Formula; Symmetry; Functional; Remark; Result
AlFe3O6; R3; rigid-ion Morse (force field); -; "conventional cell volume (hexagonal axes) 275.3 Å³; number of atoms in the cell 30"
AlHf4Ge7; I-4m2; r²SCAN; -; "conventional cell volume 423.6 Å³; number of atoms in the cell 24; volume per atom 17.65 Å³"
Pt2Ge5; C2/c; r²SCAN; -; "conventional cell volume (Z = 4) 497.3 Å³; volume per atom 17.76 Å³"
copper disulfide (CuS2); P-421m; GGA-PBE; -; "conventional cell volume 140.3 Å³; number of atoms in the cell 6; volume per atom 23.38 Å³"
Ge8SiC; Imm2; r2SCAN+rVV10; -; "conventional cell volume 401.9 Å³; number of formula units Z 2; volume per atom 20.09 Å³"
tricalcium aluminate (Ca3Al2O6); I4/mmm; r2SCANh; -; "conventional cell volume 250.8 Å³; number of formula units Z 2"
Ca3Te2Se; Immm; r²SCAN; -; conventional cell volume (Z = 2) 364.0 Å³
MoV3O6; R3; r2SCAN+U; -; conventional cell volume (hexagonal axes, Z = 3) 318.0 Å³
BaSrHf2O6; Fm-3m; SevenNet-0 (machine-learned potential); -; "conventional cell volume 581.0 Å³; number of atoms in the cell 40"
HgAg2SiSe3Te; Cm; PET-OMat-S (machine-learned potential); -; "conventional cell volume 449.3 Å³; number of atoms in the cell 16"
cubic cadmium sulphide; F-43m; PBE+D3(BJ); -; "conventional cell volume 199.5 Å³; number of formula units Z 4"
LiO; P42/mnm; PBEsol+D3(BJ); doubtful: it relaxed to a cell whose proportions differ from the given one's by over 8%; conventional cell volume (8 atoms) 73.89 Å³
Pt5Re; Cmmm; PET-OMat-S (machine-learned potential); -; conventional cell volume (Z = 2) 185.6 Å³
SiO2; I4/mcm; r²SCAN; -; conventional cell volume (12 atoms) 154.9 Å³
Al4CrMn3B4; Cm; PET-OMat-S (machine-learned potential); -; "conventional cell volume 268.8 Å³; number of atoms in the cell 24; volume per atom 11.20 Å³"
SnIn2Ni5; I4/mmm; r²SCAN; -; conventional cell volume (16 atoms) 223.5 Å³
Al3Co3Ni2; P4mm; MACE-MPA-0 (machine-learned potential); -; "conventional cell volume 95.62 Å³; number of formula units Z 1"
LaO2; P-1; HSE; -; conventional cell volume (9 atoms) 146.6 Å³
Ca2Sn3Al; Cm; BEEF-vdW; -; conventional cell volume (Z = 2) 335.1 Å³
Al3InAs4; I-42m; r2SCAN+D4+SOC; -; "conventional cell volume (16 atoms) 381.9 Å³; volume per atom 23.87 Å³"
indium(III) fluoride (InF3); R-3c; HSE; -; conventional cell volume (hexagonal axes, 24 atoms) 393.6 Å³
RuCo3; P63/mmc; r²SCAN; -; conventional cell volume (Z = 2) 93.04 Å³
Lu4Sc2Hf4C8Bi; P2/m; r²SCAN; -; "conventional cell volume 307.0 Å³; number of atoms in the cell 19"
Rh2CeAs2; P4/nmm; MACE-MPA-0 (machine-learned potential); -; "conventional cell volume 183.2 Å³; number of formula units Z 2"